r²SCAN+rVV10 run on C16H9ClO4 [P-1, No. 2] finished: first-neighbor distance r(C–H) = 1.08 Å, first-neighbor distance r(C–O) = 1.21 Å, closest C–C contact distance = 1.35 Å, first-neighbor distance r(C–Cl) = 1.73 Å
r2SCAN meta-GGA run on Fe3CoPt6 [P2_1/m, No. 11] finished: first-neighbor distance r(Co–Pt) = 2.59 Å, first-neighbor distance r(Fe–Pt) = 2.61 Å, closest Pt–Pt contact distance = 2.71 Å